Calculated properties

| Crystal | Symmetry | Case | Functional | Remark | Result |
|---|---|---|---|---|---|
| triclinic BiZnO3 | P-1, #2 | - | r2SCAN shifted to the HSE06 gap | - | calculated onset energy in excess of the band gap Eg 0.16 eV; direct absorption onset at α = 10 μm⁻¹ 2.37 eV; 589 nm absorption coefficient due to k-conserving transitions 0.00 per μm; theoretical maximum power conversion efficiency of a 0.5 μm thick solar cell from direct absorption 14.8 % |
| Ag5Al4 | I4/mmm | - | DFT-r2SCAN | - | principal component of the electric field gradient at the aluminum site -0.13 ×10²¹ V/m²; asymmetry parameter of the electric field gradient at Al 0.48; Al NQCC (absolute value) 0.450 MHz; highest Al NQR frequency 0.130 MHz |
| cubic carbon dioxide | Pa-3, #205 | - | DFT (LDA) | doubtful | harmonic mean of the directional hole effective masses 3.458 m0 |
| monoclinic Ca3Mn5Cl16 | Cm, #8 | - | r2SCAN+U+rVV10 | - | ⟨V_Bader⟩(Ca) 12.8 Å3; ⟨V_Bader⟩(Mn) 11.5 Å3; ⟨V_Bader⟩(Cl) 30.9 Å3 |
| monoclinic GeN3Cl | P21/m, #11 | - | DFT-PBEsol | without LO-TO splitting | ω_max(Γ) 2147 1/cm |
| trigonal Sc2HfCo3 | P-3m1, #164 | - | DFT-r2SCAN | - | local magnetic moment on Hf -0.29 μB |
| tetragonal Sr2In4Ga3Al | P-4m2, #115 | - | DFT-r2SCAN | - | imaginary part of the interband dielectric function at 3 eV 18; imaginary part of the interband dielectric function at 5 eV 3.9 |
| BaAuSeF | Cmme | - | DFT-r2SCAN | - | temperature coefficient of the band gap at 300 K -0.22 meV/K; zero-point renormalisation (ZPR) of Eg -104 meV; vibrational correction to the energy gap at 300 K including zero-point motion -145 meV; band gap shift ΔEg at 300 K relative to 0 K -41 meV; average electronic contribution to the dielectric constant 5.30 |
| tetragonal Hf8W | I4/mmm, #139 | - | vdW-DF3-opt1 | - | calculated band-gap energy 0.00 eV |
| PrSn2 | Cmmm | (001) surface, ending in half a plane of Pr2Sn over 3 Sn | DFT-r2SCAN | - | vacuum work function 2.95 eV |
| orthorhombic Sc3C2F | Immm, #71 | - | DFT-r2SCAN | - | principal component of the electric field gradient at the carbon site -0.40 ×10²¹ V/m²; asymmetry parameter of the electric field gradient at C 0.86; principal component of the electric field gradient at the fluorine site -0.37 ×10²¹ V/m²; asymmetry parameter of the electric field gradient at F 0.95 |
| CsSn4O8 | I4/m | - | DFT-r2SCAN | - | number of electrons in occupied 2p states per O atom 5.0; EF-referenced center of mass of the occupied O 2p partial DOS -6.13 eV |
| austenite (iron) | - | (110)-oriented surface, Fe termination above Fe | DFT-r2SCAN | - | magnetic moment within the atomic spheres of the uppermost Fe atoms 3.13 μB |
| Ni4Ta2O9 | P-3c1 | at 300 K | r2SCAN+U | - | Λ_median of heat-carrying phonons 83 nm; median vg of heat-carrying phonons 3.1 km/s; median τ of heat-carrying phonons 20 ps |
| tetragonal Ni2Pt9Zn | P4/mmm, #123 | - | DFT-r2SCAN | - | NN Ni–Pt separation 2.71 Å; Pt–Pt nearest-neighbor distance 2.72 Å; NN Pt–Zn separation 2.73 Å |
| half-Heusler ThRhSb | - | - | DFT-r2SCAN | - | modulus of elasticity in shear 47 GPa; Young's modulus (Y) 125 GPa |